When luzonite-type InGa3P4 (space group P-43m) is calculated with GFN1-xTB (tight binding), the unit-cell volume (8 atoms) is 185.0 Å³ and the volume per atom is 23.12 Å³.

We ran LDA on WMoIrAl (space group F-43m, #216) and found that its unit-cell volume is 231.4 Å³ and its number of formula units Z is 4.

When Ga2NP (space group Pmma, #51) is calculated with r2SCAN+D3(BJ) (remark: doubtful: the cells may differ in a second way, such as a distortion that only some of them made, so their differences needn't come from the stated change), the unit-cell volume (Z = 2) is 124.5 Å³.

We ran r2SCAN+U on LiCuMnO4 (space group Imma) and found that its unit-cell volume is 272.4 Å³, its number of atoms in the cell is 28 and its volume per atom is 9.730 Å³.

When Ir4CuAl5 (space group P4/mmm) is calculated with PBEsol, the unit-cell volume (Z = 1) is 132.6 Å³ and the volume per atom is 13.26 Å³.

When BaGa2Sn3 (space group P6/mmm, #191) is calculated with r2SCAN, the unit-cell volume (6 atoms) is 169.4 Å³.

We ran PBEsol on Mg3Al2SnO8 (space group Cm, #8) and found that its unit-cell volume (Z = 2) is 299.9 Å³.

When ordered Cd0.5Mg0.5S0.25Te0.75 (space group Amm2, #38) is calculated with PBEsol, the unit-cell volume (16 atoms) is 495.0 Å³.